Simulation summary

| crystal | space group | method | result |
|---|---|---|---|
| C5H10N3O4P | P-1 | r2SCAN+rVV10 | mean Bader charge (C) 0.56 e; mean Bader charge (H) 0.34 e; mean Bader charge (P) 3.87 e; mean Bader charge (O) -1.51 e; mean Bader charge (N) -1.34 e |
| SrAgGe2 (strontium silver germanide) | Pnma | r2SCAN | mean Bader charge (Sr) 1.40 e; mean Bader charge (Ag) -0.24 e; mean Bader charge (Ge) -0.58 e |
| C9H24Cl2N2O | P-1 | r2SCAN+rVV10 | mean Bader charge (C) 0.17 e; mean Bader charge (H) 0.14 e; mean Bader charge (O) -1.18 e; mean Bader charge (N) -1.12 e; mean Bader charge (Cl) -0.77 e |
| CmBr3·6H2O | P2/c | r2SCAN+rVV10 | mean Bader charge (Cm) 2.23 e; mean Bader charge (O) -1.24 e; mean Bader charge (H) 0.61 e; mean Bader charge (Br) -0.70 e |
| La2Rh2GeSi | P4mm | r2SCAN | mean Bader charge (La) 1.27 e; mean Bader charge (Rh) -0.83 e; mean Bader charge (Ge) -0.62 e; mean Bader charge (Si) -0.26 e |
| Zr4NiRu intermetallic | I422 | r2SCAN | mean Bader charge (Zr) 0.95 e; mean Bader charge (Ni) -1.67 e; mean Bader charge (Ru) -2.14 e |
| SnH6C2OSF2 | P-1 | r2SCAN+rVV10 | mean Bader charge (Sn) 1.55 e; mean Bader charge (H) 0.09 e; mean Bader charge (C) -0.22 e; mean Bader charge (O) -1.35 e; mean Bader charge (S) 1.25 e; mean Bader charge (F) -0.79 e |
| Rb3NpV2Se6 | C2/m | r2SCAN+rVV10 | mean Bader charge (Rb) 0.77 e; mean Bader charge (Np) 1.87 e; mean Bader charge (V) 1.37 e; mean Bader charge (Se) -1.15 e |
| Sm2O2Te | I4/mmm | r2SCAN | mean Bader charge (Sm) 2.07 e; mean Bader charge (O) -1.39 e; mean Bader charge (Te) -1.35 e |
| NbCo4Al5 intermetallic | P4/mmm | r2SCAN | mean Bader charge (Nb) 0.04 e; mean Bader charge (Co) -2.12 e; mean Bader charge (Al) 1.69 e |
| TlCm3O6 | Cmc2_1 | r2SCAN | mean Bader charge (Tl) 1.39 e; mean Bader charge (Cm) 2.10 e; mean Bader charge (O) -1.28 e |
| Y3InS6 (yttrium indium sulfide) | Cmc2_1 | r2SCAN | mean Bader charge (Y) 2.05 e; mean Bader charge (In) 1.33 e; mean Bader charge (S) -1.25 e |
| Sm(IO3)3 | P21/c | r2SCAN | mean Bader charge (Sm) 2.35 e; mean Bader charge (I) 2.71 e; mean Bader charge (O) -1.16 e |
| EuMoO4Cl | P-1 | r2SCAN | mean Bader charge (Eu) 2.17 e; mean Bader charge (Mo) 2.76 e; mean Bader charge (O) -1.07 e; mean Bader charge (Cl) -0.66 e |
| Y4AuGaO | Cmcm | r2SCAN | mean Bader charge (Y) 1.61 e; mean Bader charge (Au) -2.60 e; mean Bader charge (Ga) -2.28 e; mean Bader charge (O) -1.55 e |
| Zr4NbC4 (zirconium niobium carbide) | I4/m | r2SCAN | mean Bader charge (Zr) 1.81 e; mean Bader charge (Nb) 1.02 e; mean Bader charge (C) -2.07 e |